With r²SCAN+rVV10, we obtain for KAs$_2$Se$_4$ [P-1] a selenium 4p band centre (filled states only, valence band top at zero) of -2.53 eV.
Calculations on Al$_\text{Y}$ in YAP (yttrium orthoaluminate) with r²SCAN with HSE06 band edges yield a (+1/0) charge transition level above the VBM of 1.18 eV, a (+1/0) charge transition level below the CBM of 6.18 eV, a (0/-1) charge transition level above the VBM of 6.16 eV, a (0/-1) charge transition level below the CBM of 1.20 eV, a (-1/-2) charge transition level above the VBM of 6.30 eV and a (-1/-2) charge transition level below the CBM of 1.06 eV.
Calculations on AuBi$_2$Sb$_2$ [C2/m] with r²SCAN+rVV10 yield a spectral width of the hyperbolic regime of 0.00 eV and an interband ε$_2$ averaged over 800–2500 nm of 79.
With DFT (r2SCAN), we obtain for SmPd2Ga2 [I4/mmm] a mean net atomic charge of Sm from Bader analysis of 1.63 e, a mean net atomic charge of Pd from Bader analysis of -0.77 e and a mean net atomic charge of Ga from Bader analysis of -0.04 e.
With r²SCAN with spin–orbit coupling, we obtain for mobile electrons in L12 ZrPt$_3$ (remark: The undoped crystal's own electrons and holes change the coefficient by 10 μV/K or more up to 10²¹ per cm³ at 300 K, up to 10²¹ at 600 K and up to 10²¹ at 900 K, and the second set's often at heavier doping and lower temperature too. Those values hang on the overlap, and on giving electrons and holes the same relaxation time. HSE06 gives these bands no gap) a Seebeck coefficient at 900 K and a carrier concentration of 1e+18 cm⁻³ of -24 μV/K, a Seebeck coefficient at 900 K and a carrier concentration of 1e+19 cm⁻³ of -24 μV/K, a Seebeck coefficient at 900 K and a carrier concentration of 1e+20 cm⁻³ of -26 μV/K and a Seebeck coefficient at 900 K and a carrier concentration of 1e+21 cm⁻³ of -40 μV/K.
With r²SCAN with HSE06 band edges, we obtain for HfGe$_2$ on a Ge(100) substrate an n-type barrier height of 0.599 eV and a p-type barrier height of 0.0533 eV.
Calculations on TlNi$_2$O$_4$ [Fd-3m] (double counting: following, bands: r2scan, kelvin: 600, wavelength: 5000) with r²SCAN+DMFT at 600 K with no U on the anions, paramagnetic, from the conductivity under 0.5 eV yield a DMFT plasma energy from the partial conductivity sum rule with a cutoff of 0.5 eV of 2.19 eV.
With DFT (r2SCAN), we obtain for BaAu4Al8Ge [P4mm] a Ge NQCC (absolute value) of 3.77 MHz and a Ge NQR frequency ν$_{NQR}$ (highest line) of 0.629 MHz.